Simulation summary

crystal & symmetry & functional & result \\
\hline
GaNiLa2Sb4 & P-4m2 & GGA-PBEsol & cell volume 194.6 Å³; number of atoms in the cell 8 \\
WMg3N4 & I-43m & r²SCAN & unit cell volume 647.7 Å³; number of atoms in the cell 64; volume per atom 10.12 Å³ \\
Ba3PoO6 & P21/c & r²SCAN & volume of the conventional unit cell (Z = 2) 361.6 Å³; volume per atom 18.08 Å³ \\
L21 MnRh2Ge & - & revPBE & unit cell volume 226.7 Å³; number of formula units Z 4 \\
Cd3Zn3S4Se2 & P3m1 & N12-SX & unit cell volume 283.0 Å³; number of atoms in the cell 12 \\
Zr2S & P6_3/mmc & optPBE-vdW & unit cell volume 123.7 Å³; number of atoms in the cell 6 \\
face-centered cubic gold & - & GGA-PBEsol & unit cell volume (4 atoms) 67.88 Å³ \\
WHf2SiO8 & I-4m2 & MACE-MPA-0 (machine-learned potential) & conventional cell volume (Z = 2) 290.3 Å³ \\